Task: estimate the HSE06 with spin–orbit coupling result for MgBe2P2 [P-3m1].
Answer: intrinsic σ/τ along the a axis at 600 K 2.3e-05 ×10¹⁸ per Ω m s, intrinsic σ/τ along the a axis at 900 K 0.0028 ×10¹⁸ per Ω m s, c-axis electrical conductivity per relaxation time σ/τ of the undoped material at 600 K 2.4e-05 ×10¹⁸ per Ω m s and c-axis electrical conductivity per relaxation time σ/τ of the undoped material at 900 K 0.0028 ×10¹⁸ per Ω m s

Task: estimate the r2SCAN with spin–orbit coupling result for AgCuAl2Te4 [I-42m] (remark: The undoped crystal's own electrons and holes change the coefficient by 10 μV/K or more up to 10¹⁸ per cm³ at 900 K, and the second set's often at heavier doping and lower temperature too. Those values hang on the gap, and on giving electrons and holes the same relaxation time. r2SCAN usually makes a gap too narrow. HSE06 gives these bands a gap of 1.30 eV).
Answer: intrinsic σ/τ along the a axis at 600 K 0.00054 ×10¹⁸ per Ω m s, intrinsic σ/τ along the a axis at 900 K 0.022 ×10¹⁸ per Ω m s, c-axis electrical conductivity per relaxation time σ/τ of the undoped material at 600 K 0.00040 ×10¹⁸ per Ω m s and c-axis electrical conductivity per relaxation time σ/τ of the undoped material at 900 K 0.016 ×10¹⁸ per Ω m s

Task: estimate the HSE06 with spin–orbit coupling result for NaNbN2 [R-3m].
Answer: intrinsic σ/τ along the a axis at 900 K 0.00016 ×10¹⁸ per Ω m s and c-axis electrical conductivity per relaxation time σ/τ of the undoped material at 900 K 3.6e-05 ×10¹⁸ per Ω m s

Task: estimate the r2SCAN with spin–orbit coupling result for Y3GaC [Pm-3m] (remark: The undoped crystal's own electrons and holes change the coefficient by 10 μV/K or more up to 10²⁰ per cm³ at 300 K, up to 10²⁰ at 600 K and up to 10²¹ at 900 K, and the second set's often at heavier doping and lower temperature too. Those values, of which some even have their sign reversed, hang on the overlap, and on giving electrons and holes the same relaxation time. r2SCAN can close a real gap. HSE06 gives these bands no gap).
Answer: intrinsic conductivity per unit relaxation time (σ/τ) at T = 300 K 8.3 ×10¹⁸ per Ω m s, intrinsic conductivity per unit relaxation time (σ/τ) at T = 600 K 12 ×10¹⁸ per Ω m s and intrinsic conductivity per unit relaxation time (σ/τ) at T = 900 K 18 ×10¹⁸ per Ω m s

Q: What does r2SCAN with spin–orbit coupling give for Tl2HgSnTe4 [I-42m] (remark: The undoped crystal's own electrons and holes change the coefficient by 10 μV/K or more up to 10¹⁸ per cm³ at 300 K, up to 10¹⁹ at 600 K and up to 10²⁰ at 900 K, and the second set's often at heavier doping and lower temperature too. Those values, of which some even have their sign reversed, hang on the gap, and on giving electrons and holes the same relaxation time. r2SCAN usually makes a gap too narrow. HSE06 gives these bands a gap of 0.38 eV)?
A: The intrinsic conductivity per unit relaxation time (σ/τ) at T = 300 K is 0.062 ×10¹⁸ per Ω m s, the intrinsic conductivity per unit relaxation time (σ/τ) at T = 600 K is 0.86 ×10¹⁸ per Ω m s and the intrinsic conductivity per unit relaxation time (σ/τ) at T = 900 K is 2.6 ×10¹⁸ per Ω m s.

Task: estimate the r2SCAN with spin–orbit coupling result for Cu3PSe3S [Cm] (remark: The undoped crystal's own electrons and holes change the coefficient by 10 μV/K or more up to 10¹⁹ per cm³ at 600 K and up to 10²⁰ at 900 K, and the second set's often at heavier doping and lower temperature too. Those values, of which some even have their sign reversed, hang on the gap, and on giving electrons and holes the same relaxation time. r2SCAN usually makes a gap too narrow. HSE06 gives these bands a gap of 1.10 eV).
Answer: σ/τ (undoped, best-conducting axis, 300 K) 0.00062 ×10¹⁸ per Ω m s, σ/τ (undoped, best-conducting axis, 600 K) 0.11 ×10¹⁸ per Ω m s, σ/τ (undoped, best-conducting axis, 900 K) 0.87 ×10¹⁸ per Ω m s, second-largest principal value of intrinsic σ/τ at 300 K 0.00047 ×10¹⁸ per Ω m s, second-largest principal value of intrinsic σ/τ at 600 K 0.10 ×10¹⁸ per Ω m s and second-largest principal value of intrinsic σ/τ at 900 K 0.86 ×10¹⁸ per Ω m s

Task: estimate the r2SCAN with spin–orbit coupling result for Na2HgPb [F-43m] (remark: The undoped crystal's own electrons and holes change the coefficient by 10 μV/K or more up to 10²⁰ per cm³ at 300 K, up to 10²¹ at 600 K and up to 10²¹ at 900 K, and the second set's often at heavier doping and lower temperature too. Those values, of which some even have their sign reversed, hang on the overlap, and on giving electrons and holes the same relaxation time. r2SCAN can close a real gap. HSE06 gives these bands no gap).
Answer: intrinsic conductivity per unit relaxation time (σ/τ) at T = 300 K 79 ×10¹⁸ per Ω m s, intrinsic conductivity per unit relaxation time (σ/τ) at T = 600 K 81 ×10¹⁸ per Ω m s and intrinsic conductivity per unit relaxation time (σ/τ) at T = 900 K 83 ×10¹⁸ per Ω m s

Task: estimate the r2SCAN with spin–orbit coupling result for InGeS3 [P-31m].
Answer: intrinsic conductivity per unit relaxation time (σ/τ) at T = 900 K 0.0011 ×10¹⁸ per Ω m s

Task: estimate the r2SCAN with spin–orbit coupling result for CuAu-ordered InGaP2 [P-4m2].
Answer: intrinsic σ/τ along the a axis at 900 K 0.0014 ×10¹⁸ per Ω m s and c-axis electrical conductivity per relaxation time σ/τ of the undoped material at 900 K 0.0012 ×10¹⁸ per Ω m s

Q: What does r2SCAN with spin–orbit coupling give for Ba2CaIn2As4 [C2/m] (remark: The undoped crystal's own electrons and holes change the coefficient by 10 μV/K or more up to 10¹⁹ per cm³ at 600 K and up to 10¹⁹ at 900 K, and the second set's often at heavier doping and lower temperature too. Those values, of which some even have their sign reversed, hang on the gap, and on giving electrons and holes the same relaxation time. r2SCAN usually makes a gap too narrow. HSE06 gives these bands a gap of 0.76 eV)?
A: The σ/τ (undoped, best-conducting axis, 300 K) is 0.00041 ×10¹⁸ per Ω m s, the σ/τ (undoped, best-conducting axis, 600 K) is 0.12 ×10¹⁸ per Ω m s, the σ/τ (undoped, best-conducting axis, 900 K) is 1.0 ×10¹⁸ per Ω m s, the second-largest principal value of intrinsic σ/τ at 300 K is 0.00033 ×10¹⁸ per Ω m s, the second-largest principal value of intrinsic σ/τ at 600 K is 0.091 ×10¹⁸ per Ω m s and the second-largest principal value of intrinsic σ/τ at 900 K is 0.71 ×10¹⁸ per Ω m s.

Q: What does r2SCAN with spin–orbit coupling give for Mg3Si9B36C [R3m] (remark: The undoped crystal's own electrons and holes change the coefficient by 10 μV/K or more up to 10¹⁸ per cm³ at 900 K, and the second set's often at heavier doping and lower temperature too. Those values hang on the gap, and on giving electrons and holes the same relaxation time. r2SCAN usually makes a gap too narrow. HSE06 gives these bands a gap of 1.64 eV)?
A: The intrinsic σ/τ along the a axis at 600 K is 7.5e-05 ×10¹⁸ per Ω m s, the intrinsic σ/τ along the a axis at 900 K is 0.0063 ×10¹⁸ per Ω m s, the c-axis electrical conductivity per relaxation time σ/τ of the undoped material at 600 K is 0.00010 ×10¹⁸ per Ω m s and the c-axis electrical conductivity per relaxation time σ/τ of the undoped material at 900 K is 0.0089 ×10¹⁸ per Ω m s.

Q: What does r2SCAN with spin–orbit coupling give for silver phosphate [C2/c] (remark: The undoped crystal's own electrons and holes change the coefficient by 10 μV/K or more up to 10¹⁸ per cm³ at 600 K and up to 10¹⁹ at 900 K, and the second set's often at heavier doping and lower temperature too. Those values, of which some even have their sign reversed, hang on the gap, and on giving electrons and holes the same relaxation time. r2SCAN usually makes a gap too narrow. HSE06 gives these bands a gap of 1.76 eV)?
A: The σ/τ (undoped, best-conducting axis, 600 K) is 0.0067 ×10¹⁸ per Ω m s, the σ/τ (undoped, best-conducting axis, 900 K) is 0.14 ×10¹⁸ per Ω m s, the second-largest principal value of intrinsic σ/τ at 600 K is 0.0043 ×10¹⁸ per Ω m s, the second-largest principal value of intrinsic σ/τ at 900 K is 0.090 ×10¹⁸ per Ω m s, the undoped σ/τ along the least conducting axis at 600 K is 0.0030 ×10¹⁸ per Ω m s and the undoped σ/τ along the least conducting axis at 900 K is 0.063 ×10¹⁸ per Ω m s.

Task: estimate the r2SCAN with spin–orbit coupling result for rocksalt tin selenide [Fm-3m] (remark: The undoped crystal's own electrons and holes change the coefficient by 10 μV/K or more up to 10¹⁸ per cm³ at 300 K, up to 10¹⁹ at 600 K and up to 10²⁰ at 900 K, and the second set's often at heavier doping and lower temperature too. Those values, of which some even have their sign reversed, hang on the gap, and on giving electrons and holes the same relaxation time. r2SCAN usually makes a gap too narrow. HSE06 gives these bands a gap of 0.20 eV).
Answer: intrinsic conductivity per unit relaxation time (σ/τ) at T = 300 K 0.38 ×10¹⁸ per Ω m s, intrinsic conductivity per unit relaxation time (σ/τ) at T = 600 K 4.8 ×10¹⁸ per Ω m s and intrinsic conductivity per unit relaxation time (σ/τ) at T = 900 K 13 ×10¹⁸ per Ω m s

Q: What does HSE06 with spin–orbit coupling give for Ag2CdSiSe4 [I-42m]?
A: The intrinsic σ/τ along the a axis at 900 K is 0.0015 ×10¹⁸ per Ω m s and the c-axis electrical conductivity per relaxation time σ/τ of the undoped material at 900 K is 0.0012 ×10¹⁸ per Ω m s.

Q: What does r2SCAN with spin–orbit coupling give for YZnSn [P63/mmc] (remark: The undoped crystal's own electrons and holes change the coefficient by 10 μV/K or more up to 10²¹ per cm³ at 300 K, up to 10²¹ at 600 K and up to 10²¹ at 900 K, and the second set's often at heavier doping and lower temperature too. Those values, of which some even have their sign reversed, hang on the overlap, and on giving electrons and holes the same relaxation time. r2SCAN can close a real gap. HSE06 gives these bands no gap)?
A: The intrinsic conductivity per unit relaxation time (σ/τ) at T = 300 K is 97 ×10¹⁸ per Ω m s, the intrinsic conductivity per unit relaxation time (σ/τ) at T = 600 K is 99 ×10¹⁸ per Ω m s and the intrinsic conductivity per unit relaxation time (σ/τ) at T = 900 K is 100 ×10¹⁸ per Ω m s.

Q: What does r2SCAN with spin–orbit coupling give for copper(I) phosphate [I-42m] (remark: The undoped crystal's own electrons and holes change the coefficient by 10 μV/K or more up to 10²¹ per cm³ at 300 K, up to 10²¹ at 600 K and up to 10²¹ at 900 K, and the second set's often at heavier doping and lower temperature too. Those values, of which some even have their sign reversed, hang on the overlap, and on giving electrons and holes the same relaxation time. r2SCAN can close a real gap. HSE06 gives these bands a gap of 1.26 eV)?
A: The intrinsic conductivity per unit relaxation time (σ/τ) at T = 300 K is 14 ×10¹⁸ per Ω m s, the intrinsic conductivity per unit relaxation time (σ/τ) at T = 600 K is 19 ×10¹⁸ per Ω m s and the intrinsic conductivity per unit relaxation time (σ/τ) at T = 900 K is 25 ×10¹⁸ per Ω m s.

Task: estimate the r2SCAN with spin–orbit coupling result for CuAuTeSe3 [P21/m] (remark: The undoped crystal's own electrons and holes change the coefficient by 10 μV/K or more up to 10¹⁹ per cm³ at 300 K, up to 10²⁰ at 600 K and up to 10²⁰ at 900 K, and the second set's often at heavier doping and lower temperature too. Those values, of which some even have their sign reversed, hang on the gap, and on giving electrons and holes the same relaxation time. r2SCAN usually makes a gap too narrow. HSE06 gives these bands a gap of 0.37 eV).
Answer: intrinsic conductivity per unit relaxation time (σ/τ) at T = 300 K 0.61 ×10¹⁸ per Ω m s, intrinsic conductivity per unit relaxation time (σ/τ) at T = 600 K 2.4 ×10¹⁸ per Ω m s and intrinsic conductivity per unit relaxation time (σ/τ) at T = 900 K 4.8 ×10¹⁸ per Ω m s

Q: What does r2SCAN with spin–orbit coupling give for V2O5 [C2/m]?
A: The intrinsic conductivity per unit relaxation time (σ/τ) at T = 900 K is 9.6e-05 ×10¹⁸ per Ω m s.

Task: estimate the HSE06 with spin–orbit coupling result for Sc2Te3 [R-3].
Answer: intrinsic conductivity per unit relaxation time (σ/τ) at T = 300 K 8.6e-05 ×10¹⁸ per Ω m s, intrinsic conductivity per unit relaxation time (σ/τ) at T = 600 K 0.050 ×10¹⁸ per Ω m s and intrinsic conductivity per unit relaxation time (σ/τ) at T = 900 K 0.50 ×10¹⁸ per Ω m s

Q: What does r2SCAN with spin–orbit coupling give for Cu2HfTe3 [C2/m] (remark: The undoped crystal's own electrons and holes change the coefficient by 10 μV/K or more up to 10¹⁹ per cm³ at 300 K, up to 10¹⁹ at 600 K and up to 10²⁰ at 900 K, and the second set's often at heavier doping and lower temperature too. Those values, of which some even have their sign reversed, hang on the gap, and on giving electrons and holes the same relaxation time. r2SCAN usually makes a gap too narrow. HSE06 gives these bands a gap of 0.41 eV)?
A: The undoped σ/τ along the least conducting axis at 300 K is 0.099 ×10¹⁸ per Ω m s, the undoped σ/τ along the least conducting axis at 600 K is 0.63 ×10¹⁸ per Ω m s and the undoped σ/τ along the least conducting axis at 900 K is 1.4 ×10¹⁸ per Ω m s.

Q: What does r2SCAN with spin–orbit coupling give for Sr4SbPO [I4mm]?
A: The intrinsic conductivity per unit relaxation time (σ/τ) at T = 900 K is 0.0010 ×10¹⁸ per Ω m s.

Q: What does r2SCAN with spin–orbit coupling give for 2H-molybdenum sulfide selenide [P63mc] (remark: The undoped crystal's own electrons and holes change the coefficient by 10 μV/K or more up to 10¹⁸ per cm³ at 900 K, and the second set's often at heavier doping and lower temperature too. Those values hang on the gap, and on giving electrons and holes the same relaxation time. r2SCAN usually makes a gap too narrow. HSE06 gives these bands a gap of 1.35 eV)?
A: The intrinsic conductivity per unit relaxation time (σ/τ) at T = 600 K is 0.00098 ×10¹⁸ per Ω m s and the intrinsic conductivity per unit relaxation time (σ/τ) at T = 900 K is 0.038 ×10¹⁸ per Ω m s.

Q: What does HSE06 with spin–orbit coupling give for BaPtGe [P213]?
A: The intrinsic conductivity per unit relaxation time (σ/τ) at T = 300 K is 120 ×10¹⁸ per Ω m s, the intrinsic conductivity per unit relaxation time (σ/τ) at T = 600 K is 120 ×10¹⁸ per Ω m s and the intrinsic conductivity per unit relaxation time (σ/τ) at T = 900 K is 120 ×10¹⁸ per Ω m s.

Task: estimate the HSE06 with spin–orbit coupling result for NbOI3 [C2].
Answer: σ/τ (undoped, best-conducting axis, 900 K) 0.0047 ×10¹⁸ per Ω m s, second-largest principal value of intrinsic σ/τ at 900 K 0.0010 ×10¹⁸ per Ω m s and undoped σ/τ along the least conducting axis at 900 K 0.00051 ×10¹⁸ per Ω m s